First-principles data

Ru2WV3 (#65)
functional: r²SCAN
remark: metallic, and in good metals electrons carry most of the heat
K/μ: 2.23
speed of longitudinal sound waves: 6.28 km s⁻¹
transverse acoustic velocity: 3.33 km s⁻¹
Debye-averaged speed of sound: 3.72 km s⁻¹
Debye temperature θ_D: 463 K
minimum lattice thermal conductivity κ_min: 1.3 W/m-K